Calculated properties

We ran HSE06 on Nb6NiPt [Pm-3, No. 200] and found that its B_0 is 212 GPa. When ZrTaN3 [Pnma, No. 62] is calculated with r2SCAN, the B_0 is 265 GPa. When Ca2AuZn3 [Cm] is calculated with r2SCAN, the B_0 is 58 GPa. We ran r2SCAN on Mo4IrCoSi2 [P-4m2] and found that its B_0 is 253 GPa. When Sc5Co4Pt [P4/mmm, No. 123] is calculated with r2SCAN, the B_0 is 108 GPa. When LaGa2Si2 [P-3m1, No. 164] is calculated with PBEsol, the B_0 is 75 GPa. We ran r2SCAN on Ca5Y3S8 [R-3m, No. 166] and found that its B_0 is 74 GPa. We ran r2SCAN on CrGeO3(OH) [Cc] and found that its B_0 is 200 GPa. When Ti3Pd2Pt3 [Immm] is calculated with r2SCAN, the B_0 is 201 GPa. We ran PBEsol on MnTiF6 [P-1] and found that its B_0 is 12 GPa. We ran vdW-DF3-opt2 on rutile FeF2 [P42/mnm] and found that its B_0 is 104 GPa. When it is measured, the bulk modulus is 101 GPa (rutile, ultrasonic). We ran r2SCAN on Li2SrSiO4 [P3_121, No. 152] and found that its B_0 is 96 GPa. We ran r2SCAN on BeAl2Se4 [Fd-3m, No. 227] and found that its B_0 is 79 GPa. We ran r2SCAN on Ca5Ti2N6 [P-1, No. 2] and found that its B_0 is 96 GPa. When Fe2Ge3O8 [C2/m, No. 12] is calculated with r2SCAN+U, the B_0 is 165 GPa. When Al4NPAs2 [P-42m] is calculated with HSE12s, the B_0 is 102 GPa.